DFT results

When Fe4ZrN5 [R3m] is calculated with r²SCAN, the total magnetic moment is 0.00 μB per formula unit.
When Ga5AgGd3 [#155] is calculated with r²SCAN, the total magnetic moment is 22.18 μB per formula unit.
When BeCo3P2 [#19] is calculated with r²SCAN, the total magnetic moment is 0.00 μB per formula unit.
When Sn6Co4Hf [#121] is calculated with r²SCAN, the total magnetic moment is 0.72 μB per formula unit.
When InAg2F6 [#136] is calculated with r²SCAN, the total magnetic moment is 1.00 μB per formula unit.
We ran r²SCAN on Pd2GdO4 [#88] (remark: the magnetic order is undecided) and found that its total magnetic moment is 0.00 μB per formula unit.
When Mn3Ni6Ge4 [P6/mmm] is calculated with r²SCAN, the total magnetic moment is 5.60 μB per formula unit.
When Pd2Au5Zn [Pbam] is calculated with r²SCAN, the total magnetic moment is 0.00 μB per formula unit.
We ran r²SCAN+rVV10 on BaGe [#63] and found that its total magnetic moment is 0.00 μB per formula unit.
When Sn3Cr13 [#221] is calculated with PBEsol (remark: doubtful; another spin order may be lower), the total magnetic moment is 6.07 μB per formula unit.
We ran r²SCAN+rVV10 on Pd3VTe8 [C2/m] and found that its total magnetic moment is 0.00 μB per formula unit.
We ran PBE on ErOBr [#129] (remark: 4f moments left out) and found that its total magnetic moment is 0.00 μB per formula unit.
We ran r²SCAN+U on NiSrO3 [#186] and found that its total magnetic moment is 0.00 μB per formula unit.
We ran r²SCAN on BiPdLi [#216] and found that its total magnetic moment is 0.00 μB per formula unit.
When Cs10Br3Cl7 [#65] is calculated with PBE, the total magnetic moment is 0.00 μB per formula unit.
We ran r²SCAN on InMgNa2 [#216] and found that its total magnetic moment is 0.00 μB per formula unit.
We ran r²SCAN on Pt2ReTa4 [#129] and found that its total magnetic moment is 0.00 μB per formula unit.
We ran r²SCAN+rVV10 on Pt2BaO6 [#162] and found that its total magnetic moment is 0.00 μB per formula unit.
We ran r²SCAN on RbInH4 [I41/a] and found that its total magnetic moment is 0.00 μB per formula unit.
When Fe5Co4 [I4/mmm] is calculated with PBEsol, the total magnetic moment is 19.84 μB per formula unit.
We ran PBE+U on NbHfEuKO6 [#216] (remark: another spin order may be lower) and found that its total magnetic moment is 7.0 μB per formula unit.
When V4FeRu3 [Pmmm] is calculated with r²SCAN, the total magnetic moment is 0.51 μB per formula unit.
We ran r²SCAN+rVV10 on ZrIn2ZnS4 [#10] and found that its total magnetic moment is 0.00 μB per formula unit.
When ZnCoFeTi3 [#139] is calculated with PBEsol (remark: another spin order may be lower), the total magnetic moment is 0.86 μB per formula unit.